KCr$_3$O$_8$ (C2/m) by GGA-PBEsol → unit cell volume 354.5 Å³, number of formula units Z 2, volume per atom 14.77 Å³
CdPb$_4$S$_3$Se$_2$ (I4/mmm) by HSE → cell volume V 540.1 Å³, number of atoms in the cell 20
Cs$_3$AuCl$_2$ (I4/mmm) by r²SCAN+rVV10 → unit cell volume (12 atoms) 512.0 Å³
SrPbFeBiO6 (F-43m) by GGA-PBEsol (remark: not the ground state) → unit cell volume (40 atoms) 536.3 Å³
NbOF$_2$ (P4/mmm) by MACE-MPA-0 (machine-learned potential) → cell volume 69.11 Å³, number of atoms in the cell 4, volume per atom 17.28 Å³
Pb$_3$TaHf$_2$O$_9$ (P$\bar{3}$m1) by GGA-PBEsol → cell volume V (15 atoms) 205.0 Å³
Rb$_2$CsNbO$_4$ (I$\bar{4}$2m) by SevenNet-0+D3(BJ) (machine-learned potential) → cell volume V (16 atoms) 393.8 Å³
Y$_2$CO (R$\bar{3}$m) by MACE-MPA-0 (machine-learned potential) → conventional cell volume (hexagonal axes) 187.0 Å³, number of atoms in the cell 12
BeZn2Se3 (P3m1) by GGA-PBEsol → cell volume 123.0 Å³, number of atoms in the cell 6
PtLi3 (Pmmm) by DFT-LDA → unit cell volume (Z = 1) 55.32 Å³
D022 TaAl$_3$ (I4/mmm) by PET-MAD-S 1.6 (machine-learned potential) → unit-cell volume (8 atoms) 124.9 Å³
Ca4RhN (C2/c) by r²SCAN → unit cell volume (Z = 4) 580.8 Å³
Cd2AlIn3O8 (R-3m) by HSE → unit cell volume (hexagonal axes) 544.0 Å³, number of atoms in the cell 42, volume per atom 12.95 Å³
ordered Cd$_{0.25}$Hg$_{0.75}$Se$_{0.75}$Te$_{0.25}$ (R3m) by vdW-DF3-opt1 → unit cell volume (hexagonal axes, 24 atoms) 734.9 Å³, volume per atom 30.62 Å³
Al3PAs2 (I-4m2) by r²SCAN → unit cell volume 265.6 Å³, number of atoms in the cell 12
Rb$_2$TiMoN$_4$ (I$\bar{4}$) by GGA-PBE → volume of the unit cell 303.7 Å³, number of atoms in the cell 16
BeInAl$_2$SiN$_5$ (Cc) by HSE → unit-cell volume 414.0 Å³, number of atoms in the cell 40
In$_2$AlP$_2$As (I$\bar{4}$m2) by PET-OMat-S (machine-learned potential) → conventional cell volume 303.8 Å³, number of formula units Z 2, volume per atom 25.31 Å³
NaBi$_2$ (P$\bar{4}$2$_1$m) by r²SCAN+rVV10 → unit cell volume 412.2 Å³, number of atoms in the cell 12
Cd$_6$S$_5$Se (Cm) by Stillinger-Weber (force field) → unit-cell volume (Z = 2) 607.1 Å³, volume per atom 25.29 Å³
Mg$_3$ZnZr$_4$Rh$_4$ (I4mm) by HSEsol → cell volume V 410.2 Å³, number of formula units Z 2
LaGaAl (P-6m2) by r²SCAN → cell volume (Z = 1) 74.11 Å³, volume per atom 24.70 Å³
Li7TlBi2Te (I4mm) by r²SCAN → conventional cell volume 482.2 Å³, number of atoms in the cell 22, volume per atom 21.92 Å³
ScSi$_2$ (Cmcm) by r²SCAN+rVV10 → unit cell volume (Z = 4) 200.3 Å³, volume per atom 16.69 Å³